Simulation summary

## Ag$_{3}$MgAs$_{2}$O$_{8}$ (P1, No. 1)
r²SCAN + spin-orbit coupling results
spin magnetisation: 0.06 T

## CuNi$_{3}$ (Imm2, No. 44)
r²SCAN + spin-orbit coupling results
spin magnetisation: 0.55 T

## V3Fe3C (Fd-3m)
r²SCAN + spin-orbit coupling results
spin magnetisation: 0.67 T

## C$_{6}$H$_{18}$Mn$_{2}$O$_{16}$ (P$\bar{1}$, No. 2)
r²SCAN + spin-orbit coupling results
spin magnetisation: 0.32 T

## V$_{4}$TiMnO$_{12}$ (C2, No. 5)
r²SCAN + spin-orbit coupling results
spin magnetisation: 0.33 T

## VCrO$_{2}$Br$_{2}$ (Pmm2, No. 25)
r²SCAN + spin-orbit coupling results
spin magnetisation: 0.55 T

## Al$_{3}$Co$_{4}$Mn (Pmmm, No. 47)
r²SCAN + spin-orbit coupling results
spin magnetisation: 0.59 T

## Pt$_{3}$Rh (Pm$\bar{3}$m, No. 221)
r²SCAN + spin-orbit coupling results
spin magnetisation: 0.38 T

## MnCrF5 (C2/c)
r²SCAN + spin-orbit coupling results
spin magnetisation: 1.03 T

## Mn$_{4}$GeS$_{8}$ (R$\bar{3}$m, No. 166)
r²SCAN + spin-orbit coupling results
spin magnetisation: 0.66 T

## GaRh$_{6}$Ni (C2/m, No. 12)
r²SCAN + spin-orbit coupling results
spin magnetisation: 0.17 T

## VHgSbCl$_{6}$ (P312, No. 149)
r²SCAN + spin-orbit coupling results
spin magnetisation: 0.08 T

## Rh$_{2}$NiFe$_{5}$ (I4/mmm, No. 139)
r²SCAN + spin-orbit coupling results
spin magnetisation: 2.11 T

## PtRhFe$_{6}$ (P4/mmm, No. 123)
r²SCAN + spin-orbit coupling results
spin magnetisation: 2.17 T

## Cu$_{2}$Ni$_{8}$Co (C2/m, No. 12)
r²SCAN + spin-orbit coupling results
spin magnetisation: 0.73 T

## V3Co7 (C2/m)
r²SCAN + spin-orbit coupling results
spin magnetisation: 0.35 T

## SrNi6As2 (P4/mmm)
r²SCAN + spin-orbit coupling results
spin magnetisation: 0.17 T

## CrCo$_{2}$Ge (P4/mmm, No. 123)
r²SCAN + spin-orbit coupling results
spin magnetisation: 1.01 T

## Y2Co3Ru3B4 (P2/m)
r²SCAN + spin-orbit coupling results
spin magnetisation: 0.08 T

## Mn$_{2}$LaSi$_{2}$B (P4/mmm, No. 123)
r²SCAN + spin-orbit coupling results
spin magnetisation: 0.66 T

## Rh$_{2}$Co$_{2}$Fe$_{3}$ (R$\bar{3}$m, No. 166)
r²SCAN + spin-orbit coupling results
spin magnetisation: 2.02 T

## IrMnCuS$_{4}$ (Imma, No. 74)
r²SCAN + spin-orbit coupling results
spin magnetisation: 0.30 T

## Pt$_{6}$RhZr (P4/mmm, No. 123)
r²SCAN + spin-orbit coupling results
spin magnetisation: 0.18 T

## Co$_{2}$ScAs$_{2}$ (P4/nmm, No. 129)
r²SCAN + spin-orbit coupling results
spin magnetisation: 0.12 T